With r²SCAN, we obtain for Fe migration by the interstitial mechanism in GaN (wurtzite, charge +1, unpaired electrons: 3) (remark: this method missed its lab check) a migration barrier (within the (0 0 1) plane) of 0.83 eV.
With HSE, we obtain for Tl2CoBr4 (P21/m) a calculated band gap of 3.60 eV.
Calculations on Ga5As4Sb (Imm2) with GFN1-xTB (tight binding) yield an elastic Debye temperature of 265.1 K.
With PET-MAD-S 1.6 (machine-learned potential), we obtain for Y2Ni8SiGe (Immm) (+1% biaxial strain in the (001) plane) an energy relative to the unstrained cell of 2.262 meV/atom and a mean in-plane stress, positive in tension of 2.685 GPa.
With r2SCAN with HSE06 band edges, we obtain for Cr on Zn's site in clinopyroxene ZnSiO3 (C2/c) (site 4e at 0 0.77 0.25, in the growth that favours it most) a formation energy with Fermi level at valence band top (charge +4) of -2.74 eV, a formation energy with Fermi level at valence band top (charge +3) of -3.47 eV, a formation energy with Fermi level at valence band top (charge +2) of -3.34 eV, a formation energy with Fermi level at valence band top (charge +1) of -2.22 eV and a formation energy with Fermi level at valence band top (charge 0) of 1.15 eV.
Calculations on MgNiSn2 (Cmcm) with r²SCAN yield a reflectance (450 nm) of 58 %, a reflectance (550 nm) of 60 %, a reflectance (633 nm) of 62 % and a reflectance (650 nm) of 63 %.
With HSE06+SOC, we obtain for electrons in SrSnF6 (Fm-3m) a highest power factor over relaxation time (300 K) of 3.4 ×10¹⁰ W/(m K² s), a highest power factor over relaxation time (600 K) of 9.2 ×10¹⁰ W/(m K² s) and a highest power factor over relaxation time (900 K) of 16 ×10¹⁰ W/(m K² s).
With HSE06+SOC, we obtain for electron carriers in beta-Na2S2 a Seebeck coefficient at 300 K (doping 1e+18 per cm³) of -418 μV/K, a Seebeck coefficient at 300 K (doping 1e+19 per cm³) of -226 μV/K and a Seebeck coefficient at 300 K (doping 1e+20 per cm³) of -76 μV/K.
With WC, we obtain for VNi2Si (P21/m) (at 10 GPa) a density of states within about 0.2 eV of the Fermi level of 0.677 states/eV per atom.
With r2SCAN+U, we obtain for Ti2MgO4 (I41/a) a volume of 11.2 Å³/atom.
Calculations on electron carriers in Al2BaTe4 (P4/nbm) with r2SCAN+SOC yield a Seebeck coefficient at 900 K (doping 1e+18 per cm³) of -511 μV/K, a Seebeck coefficient at 900 K (doping 1e+19 per cm³) of -317 μV/K and a Seebeck coefficient at 900 K (doping 1e+20 per cm³) of -152 μV/K.
With r²SCAN, we obtain for SnAg2Mg8 (Imm2) a shear modulus of 19.0 GPa, a Young's modulus of 50.5 GPa, a Poisson ratio of 0.33, a density of 3.77 g/cm³, a hydrostatic bulk modulus of 48.8 GPa and a universal anisotropy index of 0.29.
With r2SCAN+SOC, we obtain for TaTi2BiO8 (C2/m) a valence spin splitting of 0.00 meV, a valence spin splitting coefficient α of 0.00 eV Å, a conduction spin splitting of 0.00 meV and a conduction spin splitting coefficient α of 0.00 eV Å.
Calculations on VFe3Si4 (R3) with r²SCAN yield a largest spin moment within a sphere of 1.43 μB.
Calculations on a vacant Al site in Al3GaP4 (P-43m) with r2SCAN with HSE06 band edges (remark: further charges may be stable) yield a transition level above valence band (+3/+1) of 0.76 eV, a transition level below conduction band (+3/+1) of 1.56 eV, a transition level above valence band (+1/-1) of 1.06 eV, a transition level below conduction band (+1/-1) of 1.25 eV, a transition level above valence band (-2/-3) of 1.75 eV and a transition level below conduction band (-2/-3) of 0.56 eV.
With r²SCAN, we obtain for Ag4Zn5 (I4/mmm) a plasma energy of 9.0 eV, a root mean square Fermi speed of 1.38 ×10⁶ m/s, a states of both spins at Fermi level of 0.25 per eV per atom, an electron phonon coupling lambda of 0.40, a transport electron phonon coupling of 0.39 and a phonon energy below which half of the transport coupling lies of 10 meV.
Calculations on Cu4NbMg (F-43m) with DFT-LDA (remark: doubtful: it includes the strain energy of another functional's geometry) yield a formation energy of 0.07 eV/atom.
Calculations on Ca3P4O13 (C2/c) with r2SCAN+SOC yield a r2SCAN gap with the coupling of 6.10 eV.
With r2SCAN and HSE06, we obtain for MnSr6N5 (P63/mcm) a static dielectric constant of 14.8.
With r2SCAN+rVV10 with HSE06 band edges, we obtain for interstitial S in Sb2Te2S (R-3m) a zero phonon line (electron capture at charge +2) of 0.25 eV and a relaxation energy (electron capture at charge +2) of 0.28 eV.
With r²SCAN, we obtain for AlZn3Au4La2 (P-4m2) an elastic constant (C11) of 136 GPa, an elastic constant (C12) of 60.0 GPa, an elastic constant (C13) of 91.9 GPa, an elastic constant (C33) of 115 GPa, an elastic constant (C44) of 24.2 GPa and an elastic constant (C66) of 2.4 GPa.
With HSE, we obtain for Al3Cu2Li3Se6I2 (I-43m) a calculated band gap of 2.95 eV.
Calculations on RhPdBi4 (P4/mmm) with r2SCAN+rVV10 yield an elastic constant (C11) of 126 GPa, an elastic constant (C12) of 87.9 GPa, an elastic constant (C13) of 63.6 GPa, an elastic constant (C33) of 143 GPa, an elastic constant (C44) of 17.9 GPa and an elastic constant (C66) of 41.4 GPa.
With r²SCAN, we obtain for the (100) facet of RuUSb2 (P4/nmm) (RuUSb2 termination above RuUSb2) a surface energy of 1.11 J/m2.